formula & space group & theory & result \\
\hline
CaMgAu & P4/nmm & DFT (r2SCAN) & V$_{zz}$ at the Ca nucleus 0.48 ×10²¹ V/m²; quadrupole asymmetry parameter for calcium 0.00; Ca NQCC (absolute value) 0.469 MHz; highest ν$_{NQR}$(Ca) 0.101 MHz; V$_{zz}$ at the Mg nucleus 0.03 ×10²¹ V/m² \\
Ra2Cu2PuSe5 & C2/m & r2SCAN+rVV10 & V$_{zz}$ at the Ra nucleus -12.3 ×10²¹ V/m²; quadrupole asymmetry parameter for radium 0.40; V$_{zz}$ at the Cu nucleus 2.08 ×10²¹ V/m²; quadrupole asymmetry parameter for copper 0.25; Cu NQCC (absolute value) 11.1 MHz; highest ν$_{NQR}$(Cu) 5.60 MHz \\
Sr$_{2}$Mg$_{4}$Ge$_{3}$Si & P$\bar{4}$m2 & DFT (r2SCAN) & V$_{zz}$ at the Sr nucleus 1.76 ×10²¹ V/m²; quadrupole asymmetry parameter for strontium 0.11; Sr NQCC (absolute value) 13.0 MHz; highest ν$_{NQR}$(Sr) 2.16 MHz; V$_{zz}$ at the Si nucleus -6.40 ×10²¹ V/m²; quadrupole asymmetry parameter for silicon 0.00 \\
Li$_{4}$Co$_{3}$V(PO$_{4}$)$_{4}$ & Pm & r2SCAN+U & V$_{zz}$ at the V nucleus 1.03 ×10²¹ V/m²; quadrupole asymmetry parameter for vanadium 0.26; V NQCC (absolute value) 1.29 MHz; highest ν$_{NQR}$(V) 0.275 MHz \\
Sc$_{3}$MgZn & Cmcm & DFT (r2SCAN) & V$_{zz}$ at the Mg nucleus -0.40 ×10²¹ V/m²; quadrupole asymmetry parameter for magnesium 0.05; Mg NQCC (absolute value) 1.95 MHz; highest ν$_{NQR}$(Mg) 0.583 MHz; V$_{zz}$ at the Zn nucleus 0.33 ×10²¹ V/m²; quadrupole asymmetry parameter for zinc 0.20 \\
YPt$_{3}$O$_{6}$ & Cmmm & DFT (r2SCAN) & V$_{zz}$ at the Y nucleus -6.98 ×10²¹ V/m²; quadrupole asymmetry parameter for yttrium 0.60 \\
Al5O6(BO3) & Cmc21 & DFT (r2SCAN) & V$_{zz}$ at the B nucleus 2.54 ×10²¹ V/m²; quadrupole asymmetry parameter for boron 0.10; B NQCC (absolute value) 2.50 MHz; highest ν$_{NQR}$(B) 1.25 MHz \\
Sr$_{2}$AgAuBi$_{2}$ & P3m1 & r2SCAN+rVV10 & V$_{zz}$ at the Ag nucleus 13.7 ×10²¹ V/m²; quadrupole asymmetry parameter for silver 0.00 \\
Co$_{3}$PdPt$_{4}$ & Cmmm & DFT (r2SCAN) & V$_{zz}$ at the Pd nucleus -2.50 ×10²¹ V/m²; quadrupole asymmetry parameter for palladium 0.53; Pd NQCC (absolute value) 39.8 MHz; highest ν$_{NQR}$(Pd) 11.4 MHz \\
Tl$_{5}$I$_{2}$Cl$_{3}$ & C2/m & r2SCAN+rVV10 & V$_{zz}$ at the I nucleus -1.82 ×10²¹ V/m²; quadrupole asymmetry parameter for iodine 0.95; I NQCC (absolute value) 30.4 MHz; highest ν$_{NQR}$(I) 8.09 MHz \\
CdB$_{5}$O$_{7}$F$_{3}$ & Cmc2$_{1}$ & DFT (r2SCAN) & V$_{zz}$ at the Cd nucleus -2.84 ×10²¹ V/m²; quadrupole asymmetry parameter for cadmium 0.79 \\
CuCrIrO$_{6}$ & Cc & r2SCAN+U & V$_{zz}$ at the Cu nucleus -17.8 ×10²¹ V/m²; quadrupole asymmetry parameter for copper 0.27; Cu NQCC (absolute value) 94.7 MHz; highest ν$_{NQR}$(Cu) 47.9 MHz; V$_{zz}$ at the Cr nucleus -4.40 ×10²¹ V/m²; quadrupole asymmetry parameter for chromium 0.28 \\
Eu$_{4}$OI$_{6}$ & P6$_{3}$mc & r2SCAN+rVV10 & V$_{zz}$ at the O nucleus 0.50 ×10²¹ V/m²; quadrupole asymmetry parameter for oxygen 0.00; O NQCC (absolute value) 0.312 MHz; highest ν$_{NQR}$(O) 0.093 MHz \\
PdCu$_{2}$ & C2/m & DFT (r2SCAN) & V$_{zz}$ at the Pd nucleus 2.12 ×10²¹ V/m²; quadrupole asymmetry parameter for palladium 0.22; Pd NQCC (absolute value) 33.9 MHz; highest ν$_{NQR}$(Pd) 10.1 MHz \\
YMg$_{2}$CuAu$_{4}$ & R$\bar{3}$m & DFT (r2SCAN) & V$_{zz}$ at the Cu nucleus 0.39 ×10²¹ V/m²; quadrupole asymmetry parameter for copper 0.00; Cu NQCC (absolute value) 2.07 MHz; highest ν$_{NQR}$(Cu) 1.04 MHz \\
SrAu$_{6}$Si$_{2}$ & P4/mmm & DFT (r2SCAN) & V$_{zz}$ at the Sr nucleus -2.07 ×10²¹ V/m²; quadrupole asymmetry parameter for strontium 0.00; Sr NQCC (absolute value) 15.2 MHz; highest ν$_{NQR}$(Sr) 2.54 MHz; V$_{zz}$ at the Si nucleus 1.46 ×10²¹ V/m²; quadrupole asymmetry parameter for silicon 0.00 \\
La$_{6}$Zn$_{5}$Sb & Cmmm & DFT (r2SCAN) & V$_{zz}$ at the Sb nucleus -5.39 ×10²¹ V/m²; quadrupole asymmetry parameter for antimony 0.49; Sb NQCC (absolute value) 70.7 MHz; highest ν$_{NQR}$(Sb) 20.3 MHz \\
TiCuGaSi & P4/nmm & DFT (r2SCAN) & V$_{zz}$ at the Si nucleus 4.33 ×10²¹ V/m²; quadrupole asymmetry parameter for silicon 0.00 \\
CsTlPbBr$_{6}$ & P312 & r2SCAN+rVV10 & V$_{zz}$ at the Pb nucleus 2.71 ×10²¹ V/m²; quadrupole asymmetry parameter for lead 0.00; V$_{zz}$ at the Br nucleus 25.2 ×10²¹ V/m²; quadrupole asymmetry parameter for bromine 0.63; Br NQCC (absolute value) 188 MHz; highest ν$_{NQR}$(Br) 100 MHz \\
TiCoRhIr & Pmmm & DFT (r2SCAN) & V$_{zz}$ at the Rh nucleus -7.77 ×10²¹ V/m²; quadrupole asymmetry parameter for rhodium 0.81 \\
NbFeRuPt & Pmmm & DFT (r2SCAN) & V$_{zz}$ at the Ru nucleus -5.39 ×10²¹ V/m²; quadrupole asymmetry parameter for ruthenium 0.83; Ru NQCC (absolute value) 60.0 MHz; highest ν$_{NQR}$(Ru) 16.3 MHz \\
Ta4CTe8 & Pbam & r2SCAN+rVV10 & V$_{zz}$ at the C nucleus -1.19 ×10²¹ V/m²; quadrupole asymmetry parameter for carbon 0.01 \\
PdCuZn3 & Pnma & DFT (r2SCAN) & V$_{zz}$ at the Pd nucleus -0.99 ×10²¹ V/m²; quadrupole asymmetry parameter for palladium 0.91; Pd NQCC (absolute value) 15.8 MHz; highest ν$_{NQR}$(Pd) 4.24 MHz; V$_{zz}$ at the Cu nucleus 1.97 ×10²¹ V/m²; quadrupole asymmetry parameter for copper 0.23 \\
BaMg$_{9}$Ag$_{2}$ & I4$_{1}$/amd & DFT (r2SCAN) & V$_{zz}$ at the Ba nucleus -1.92 ×10²¹ V/m²; quadrupole asymmetry parameter for barium 0.00; Ba NQCC (absolute value) 10.9 MHz; highest ν$_{NQR}$(Ba) 5.46 MHz; V$_{zz}$ at the Ag nucleus 2.50 ×10²¹ V/m²; quadrupole asymmetry parameter for silver 0.58 \\
Na2B2S5 & Pnma & DFT (r2SCAN) & V$_{zz}$ at the Na nucleus 0.53 ×10²¹ V/m²; quadrupole asymmetry parameter for sodium 0.83; Na NQCC (absolute value) 1.32 MHz; highest ν$_{NQR}$(Na) 0.733 MHz \\
AgAl$_{6}$ & R$\bar{3}$m & DFT (r2SCAN) & V$_{zz}$ at the Ag nucleus 0.68 ×10²¹ V/m²; quadrupole asymmetry parameter for silver 0.00 \\
CaCu$_{2}$Sn & P6$_{3}$/mmc & DFT (r2SCAN) & V$_{zz}$ at the Ca nucleus -1.61 ×10²¹ V/m²; quadrupole asymmetry parameter for calcium 0.00; Ca NQCC (absolute value) 1.59 MHz; highest ν$_{NQR}$(Ca) 0.340 MHz; V$_{zz}$ at the Cu nucleus 3.99 ×10²¹ V/m²; quadrupole asymmetry parameter for copper 0.00 \\
Fr$_{3}$AlGe$_{2}$O$_{7}$ & C2/c & DFT (r2SCAN) & V$_{zz}$ at the Al nucleus 0.23 ×10²¹ V/m²; quadrupole asymmetry parameter for aluminum 0.03; Al NQCC (absolute value) 0.824 MHz; highest ν$_{NQR}$(Al) 0.247 MHz; V$_{zz}$ at the Ge nucleus -8.89 ×10²¹ V/m²; quadrupole asymmetry parameter for germanium 0.56 \\
Fe(CF3SO3)2·6H2O & P-1 & r2SCAN+U+rVV10 & V$_{zz}$ at the Fe nucleus 19.3 ×10²¹ V/m²; quadrupole asymmetry parameter for iron 0.31; V$_{zz}$ at the C nucleus -3.36 ×10²¹ V/m²; quadrupole asymmetry parameter for carbon 0.01; V$_{zz}$ at the S nucleus 0.41 ×10²¹ V/m²; quadrupole asymmetry parameter for sulfur 0.51 \\
BaSr$_{2}$Ga$_{2}$Si$_{2}$ & Immm & DFT (r2SCAN) & V$_{zz}$ at the Ba nucleus 5.50 ×10²¹ V/m²; quadrupole asymmetry parameter for barium 0.63; Ba NQCC (absolute value) 31.4 MHz; highest ν$_{NQR}$(Ba) 16.7 MHz; V$_{zz}$ at the Sr nucleus -0.11 ×10²¹ V/m²; quadrupole asymmetry parameter for strontium 0.95 \\
CrSnRuO6 & P42nm & r2SCAN+U & V$_{zz}$ at the Cr nucleus -1.53 ×10²¹ V/m²; quadrupole asymmetry parameter for chromium 0.49; Cr NQCC (absolute value) 5.54 MHz; highest ν$_{NQR}$(Cr) 2.88 MHz; V$_{zz}$ at the Sn nucleus 4.36 ×10²¹ V/m²; quadrupole asymmetry parameter for tin 0.96 \\
CrMnCo$_{2}$ & P4/mmm & DFT (r2SCAN) & V$_{zz}$ at the Cr nucleus -2.23 ×10²¹ V/m²; quadrupole asymmetry parameter for chromium 0.00; Cr NQCC (absolute value) 8.08 MHz; highest ν$_{NQR}$(Cr) 4.04 MHz; V$_{zz}$ at the Mn nucleus -3.03 ×10²¹ V/m²; quadrupole asymmetry parameter for manganese 0.00 \\